[r2SCAN] Ho2OSeF2 (space group No. 176): EFG Vzz (O) = 1.34 ×10²¹ V/m², asymmetry parameter η of the O EFG tensor = 0.14, absolute value of eQV_zz/h at the oxygen nucleus = 0.831 MHz, highest ν_NQR(O) = 0.248 MHz, EFG Vzz (Se) = -5.19 ×10²¹ V/m², asymmetry parameter η of the Se EFG tensor = 0.49
[r2SCAN] Y3CoAlS7 (space group No. 173): electron effective mass mn* (density of states) = 4.5 m_e, conduction-band effective DOS at 300 K = 2.4e+20 per cm³, CB1–CB2 separation within the CBM spin channel = 0.47 eV, effective mass (holes) = 5.4 m_e, effective hole mass for density of states calculations = 4.8 m_e, effective valence band density of states (300 K) = 2.7e+20 per cm³
[HSE06] Ga3Al2BP6 (space group No. 156), in the unit cell of Ga3Al2BAs6: calculated Eg^dir = 1.229 eV
[HSE06] molybdenite (MoS2) (space group No. 194), Mo vacancy adjacent to a N dopant on a S site (remark: the host may rearrange around N_S–v_Mo(-3); N_S–v_Mo(-3) may not be converged; N_S–v_Mo can rearrange into a lower defect; v_Mo(-3) may not be converged): complex binding energy (isolated defects minus complex) for Fermi energy at the conduction band edge = -0.43 eV
[r2SCAN] Gd2IrO6 (space group P212121): highest phonon frequency ω_max = 751 cm-1, ωLO,max at Γ = 751 cm-1, phonon band centre = 334 cm-1, Debye temperature from the first moment of the phonon density of states = 642 K, largest gap in the vibrational density of states (VDOS) = 27 cm-1, zero-point vibrational energy (ZPVE) = 62.2 meV/atom
[r2SCAN+rVV10] FrCdAuS2 (space group No. 67): electron band mass = 0.45 m_e
[HSE06] Na2BaMnCl8 (space group No. 10): max. abs. magnetic moment per Mn atom (within atomic spheres) = 3.19 Bohr magnetons
[PBEsol+DMFT] Ba4Co3NiGa8 (space group No. 8): largest screened d-shell local moment in the paramagnetic phase = 0.280 Bohr magnetons, max. d-shell μ_inst = 1.403 Bohr magnetons, quasiparticle mass enhancement = 1.281